First-principles data

Crystal, Theory, Result
bilayer with WTeSe on top of WS₂, r2SCAN+rVV10 with HSE06 band edges, conduction band offset of WTeSe with respect to WS₂ -0.100 eV
bilayer with PtTe₂ on top of WSe₂, r2SCAN+rVV10 with HSE06 band edges, conduction band offset of PtTe₂ with respect to WSe₂ -0.423 eV
bilayer with Mo₀.₅W₀.₅Te₂ on top of PtSSe, r2SCAN+rVV10 with HSE06 band edges, conduction band offset of Mo₀.₅W₀.₅Te₂ with respect to PtSSe 0.241 eV
ZrSe2 on WSeS, r2SCAN+rVV10 with HSE06 band edges, conduction band offset of ZrSe₂ with respect to WSeS -0.897 eV
bilayer with MgCl₂ on top of WSeTe, r2SCAN+rVV10 with HSE06 band edges, conduction band offset of MgCl₂ with respect to WSeTe 1.34 eV
Mo0.25W0.75S2 on ZrSe2, r2SCAN+rVV10 with HSE06 band edges, conduction band offset of Mo₀.₂₅W₀.₇₅S₂ with respect to ZrSe₂ 0.987 eV
bilayer with ZrS₂ on top of WSe₂, r2SCAN+rVV10 with HSE06 band edges, conduction band offset of ZrS₂ with respect to WSe₂ -1.423 eV
bilayer with PtS₂ on top of Mo₀.₅W₀.₅Se₂, r2SCAN+rVV10 with HSE06 band edges, conduction band offset of PtS₂ with respect to Mo₀.₅W₀.₅Se₂ -0.516 eV
bilayer with MgBr₂ on top of WSe₂, r2SCAN+rVV10 with HSE06 band edges, conduction band offset of MgBr₂ with respect to WSe₂ 1.35 eV
WTeS on GaSe, r2SCAN+rVV10 with HSE06 band edges, conduction band offset of WTeS with respect to GaSe -1.02 eV
GaSe on HfNI, r2SCAN+rVV10 with HSE06 band edges, conduction band offset of GaSe with respect to HfNI 0.504 eV
bilayer with HfNBr on top of phosphorene, r2SCAN+rVV10 with HSE06 band edges, conduction band offset of HfNBr with respect to phosphorene -0.194 eV
bilayer with ZrSeS on top of WSi₂N₄, r2SCAN+rVV10 with HSE06 band edges, conduction band offset of ZrSeS with respect to WSi₂N₄ -1.95 eV
bilayer with Sb₂Te₃ on top of Mo₀.₅W₀.₅Se₂, r2SCAN+rVV10 with HSE06 band edges, conduction band offset of Sb₂Te₃ with respect to Mo₀.₅W₀.₅Se₂ -0.757 eV
bilayer with TiNBr on top of GaSe, r2SCAN+rVV10 with HSE06 band edges, conduction band offset of TiNBr with respect to GaSe -1.98 eV
bilayer with ZnPS₃ on top of GeSe, r2SCAN+rVV10 with HSE06 band edges, conduction band offset of ZnPS₃ with respect to GeSe -0.168 eV